Q: What does r2SCAN+rVV10 give for orthorhombic indium gallium sulfide InGa₄S₇ (space group Pmn2₁, No. 31)?
A: The a-axis electron effective mass is 2.7 m_e, the electron effective mass along the c axis is 3.9 m_e and the m_e*[010] is 5.1 m_e.

Task: estimate the r2SCAN result for a (101)-oriented surface of orthorhombic ScSn intermetallic (space group Cmcm, No. 63).
Answer: E_vac − E_F 4.27 eV

Task: estimate the r2SCAN result for rhombohedral scandium hafnium niobium nitride Sc₄Hf₃NbN₈ (space group R3̄m, No. 166).
Answer: ħω_p 5.17 eV, √⟨v_F²⟩ 6.64 ×10⁵ m/s, resistivity–mean free path product (ρλ) 13.0 ×10⁻¹⁶ Ω m², ω_p,min 4.88 eV, ω_p,max 5.32 eV and ρ_0λ along the best axis 12.3 ×10⁻¹⁶ Ω m²

Task: estimate the r2SCAN result for tetragonal Ca₂Au₃GaAl₄ intermetallic (space group P4̄m2, No. 115).
Answer: unscreened Drude ħω_p 5.68 eV, lowest bare plasma energy over all polarisations 4.28 eV, energy of the lowest plasmon mode 12.86 eV, −Re(ε)/Im(ε) at a wavelength of 633 nm 0.62, solar absorptance α_s (opaque) 32 % and visible light transmittance of a 10 nm film 32 %

Task: estimate the r2SCAN result for orthorhombic Rb₂SnCl₂F₂ (space group Pnma, No. 62).
Answer: r2SCAN electronic dielectric constant 2.74

Q: What does HSE06 give for tetragonal rubidium platinum iodide Rb₂PtI₄ (space group I4/mmm, No. 139)?
A: The computed band-gap energy is 2.39 eV.

Q: What does PBEsol give for monoclinic Ge₃S₂Se (space group C2/c, No. 15)?
A: The E_f is -0.26 eV/atom.

Task: estimate the r2SCAN shifted to the HSE06 gap result for hexagonal TlTaSi₃O₉ (space group P6̄c2, No. 188).
Answer: refractive index perpendicular to the c axis at 589 nm 1.79 and refractive index n in the crystallographic c direction at λ = 589 nm 1.80